When Bi3ScS6 [R-3, No. 148] is calculated with strained cells' stresses (r2SCAN+rVV10), the longitudinal modulus M passed to AMSET is 77 GPa.

When Cu2WO4 [P-1] is calculated with strained cells' stresses (r2SCAN), the longitudinal modulus M passed to AMSET is 94 GPa.

We ran strained cells' stresses (r2SCAN+rVV10) on BaCd2Sb2 [Pnma, No. 62] (temperature: 600, bands: hse06, carriers: electrons, doping: 19) and found that its longitudinal modulus M passed to AMSET is 66 GPa.

When BaZrN2 [P4/nmm, No. 129] is calculated with strained cells' stresses (r2SCAN), the longitudinal modulus M passed to AMSET is 164 GPa.